Calculated properties

In2Pd3As in Cmcm by r²SCAN => conventional cell volume (24 atoms) 451.9 Å³
powellite (calcium molybdenum oxide) by LDA => conventional cell volume (Z = 4) 291.3 Å³
Cu2Rh7Sr3 in R-3m by HSE06 => conventional cell volume (hexagonal axes, Z = 3) 638.6 Å³, volume per atom 17.74 Å³
ZnNi2Si2 in P-3m1 by r²SCAN => conventional cell volume 62.30 Å³, number of atoms in the cell 5
BiSr2F in P21/c by r²SCAN => conventional cell volume (16 atoms) 500.2 Å³
Li2NaO3 in R32 by MACE-MPA-0 (machine-learned potential) => conventional cell volume (hexagonal axes) 391.9 Å³, number of atoms in the cell 36
HfSiC2 in P3m1 by r²SCAN => conventional cell volume (4 atoms) 52.35 Å³
CdNiLa2Sb4 in P-4m2 by PBEsol => conventional cell volume 199.6 Å³, number of atoms in the cell 8